formula	symmetry	system	functional	remark	result
Cu2P	Fm-3m	-	DFT (r2SCAN)	-	absorption of a small sphere in water (400 to 700 nm) 31 μm²/μm³; absorption of a small sphere in water (700 to 1350 nm) 2.1 μm²/μm³
MnHf<sub>3</sub>Te<sub>8</sub>	R-3m	-	r2SCAN+rVV10	-	sizes of spin moments (with spin-orbit coupling, Mn) 3.90 μB; net spin moment (with spin-orbit coupling) 3.51 μB per formula unit
Fe<sub>3</sub>Al<sub>2</sub>Si<sub>4</sub> (113) surface	Cmcm	no spin	DFT (r2SCAN)	-	work function 4.57 eV
Ca<sub>3</sub>Zn	Pm-3m	-	hybrid DFT (HSE06)	doubtful	mean Fermi velocity 4.324 10⁵ m/s
BaZn	P4/mmm	-	DFT-LDA	-	density of states within about 0.4 eV of the Fermi level 0.834 states/eV per atom
LiHfNO	P-6m2	-	r2SCAN50	-	computed band gap 5.83 eV
Cs2SnBr2F4	I4/mmm	-	r2SCAN+rVV10	-	energy above hull 45 meV/atom; cohesive energy 3.77 eV/atom; density 4.65 g/cm³; formation energy with spin-orbit coupling -2.485 eV/atom
PaMnH5	Immm	-	DFT (r2SCAN)	-	nearest neighbours (Mn–H) 1.61 Å; nearest neighbours (Pa–H) 2.24 Å